{"compound": "Fe3Ir4Al8", "space_group": "Pm-3m", "method": "DFT-r2SCAN", "dNN(Ir–Al) [Å]": 2.52, "dNN(Fe–Al) [Å]": 2.53}
{"compound": "Ca6GaAl", "space_group": "I4/mmm", "method": "DFT-r2SCAN", "width of the hyperbolic frequency range [eV]": 0.00, "⟨ε2^inter⟩ (800–2500 nm)": 31}
{"compound": "CsMgH3", "space_group": "R-3m", "system": "Mg-site vacancy (V_{Mg}), site 6c at 0 0 0.38", "method": "DFT-HSE06", "(+2/0) thermodynamic transition level above the valence band edge [eV]": 1.76, "(+2/0) thermodynamic transition level below the conduction band edge [eV]": 1.92, "(0/−2) thermodynamic transition level above the valence band edge [eV]": 2.78, "(0/−2) thermodynamic transition level below the conduction band edge [eV]": 0.90}
{"compound": "Ca2Ta2O7", "space_group": "C2/m", "method": "DFT-r2SCAN", "phonon free energy at 50 K [meV/atom]": 66, "phonon free energy at 100 K [meV/atom]": 64, "phonon free energy at 200 K [meV/atom]": 53, "phonon free energy at 298 K [meV/atom]": 35, "phonon free energy at 600 K [meV/atom]": -57, "phonon free energy at 1000 K [meV/atom]": -235}
{"compound": "Sr5Ag2F12", "space_group": "C2/m", "method": "DFT-r2SCAN", "silver electric field gradient (Vzz) [×10²¹ V/m²]": -5.02, "η of the EFG at Ag": 0.99}
{"compound": "TaVTe3", "space_group": "C2/m", "method": "r2SCAN+rVV10", "C44 [GPa]": 43.0, "C55 [GPa]": 3.3, "C66 [GPa]": 16.9, "C15 [GPa]": 2.3, "C25 [GPa]": 3.1, "C35 [GPa]": -3.7}
{"compound": "KGe2Cl6", "space_group": "C2/m", "method": "r2SCAN+rVV10", "density of states at the Fermi energy [per eV per atom]": 0.11}
{"compound": "HfSeH2", "space_group": "R3m", "method": "rev-vdW-DF2", "lowest Γ-point phonon frequency excluding acoustic modes (imaginary reported as negative) [cm⁻¹]": 145.1}
{"compound": "LaYCo4B4", "space_group": "P4/mmm", "method": "DFT-r2SCAN", "imaginary part of the dielectric constant due to interband transitions at 3 eV": 9.4, "imaginary part of the dielectric constant due to interband transitions at 5 eV": 7.3}
{"compound": "Sr3Ca2Si2N6", "space_group": "C2/c", "method": "DFT-HSE06", "calculated energy gap [eV]": 2.86}
{"compound": "BiGaTeO6", "space_group": "P312", "system": "Te vacancy", "method": "r2SCAN with HSE06 band edges", "(−1/−2) thermodynamic transition level above the valence band edge [eV]": 1.10, "(−1/−2) thermodynamic transition level below the conduction band edge [eV]": 2.49, "(−2/−5) thermodynamic transition level above the valence band edge [eV]": 1.29, "(−2/−5) thermodynamic transition level below the conduction band edge [eV]": 2.30, "(−5/−6) thermodynamic transition level above the valence band edge [eV]": 1.34, "(−5/−6) thermodynamic transition level below the conduction band edge [eV]": 2.24}
{"compound": "Ru2CoNi2Al3", "space_group": "R3m", "system": "+2% uniaxial strain along [1-100]", "method": "PBEsol+DMFT", "largest persistent d-electron local moment in the paramagnet [μ_B]": 1.682, "maximum instantaneous local moment of a d shell [μ_B]": 1.925}
{"compound": "SiC2N6H12F6", "space_group": "C2/m", "method": "r2SCAN+D4", "E_form [eV/atom]": -1.19}
{"compound": "CrNiPt3", "space_group": "Cmcm", "method": "r2SCAN + spin-orbit coupling", "orbital contribution to the Cr magnetic moment with spins oriented along the a axis [μ_B]": 0.097, "orbital contribution to the Cr magnetic moment with spins oriented along the c axis [μ_B]": 0.089}
{"compound": "GaAsSb (Sb content 62.5%)/Al0.1875Ga0.8125As0.8125Sb0.1875 heterostructure on a (001) InP substrate", "method": "HSE06 + spin-orbit coupling", "conduction band step from GaAs0.375Sb0.625 to Al0.1875Ga0.8125As0.8125Sb0.1875 [eV]": -0.128, "valence band step from Al0.1875Ga0.8125As0.8125Sb0.1875 to GaAs0.375Sb0.625 [eV]": 0.344, "calculated bandgap of GaAs0.375Sb0.625 [eV]": 0.648, "calculated bandgap of Al0.1875Ga0.8125As0.8125Sb0.1875 [eV]": 0.864}
{"compound": "EuGeBr4", "space_group": "C2", "method": "r2SCAN+rVV10", "5d orbital population per Eu atom (occupied states)": 1.1, "4f orbital population per Eu atom (occupied states)": 7.0, "mean energy of the filled europium 4f states measured from the valence band edge [eV]": -0.11, "4s orbital population per Ge atom (occupied states)": 1.8, "mean energy of the filled germanium 4s states measured from the valence band edge [eV]": -8.33, "4p orbital population per Ge atom (occupied states)": 1.6}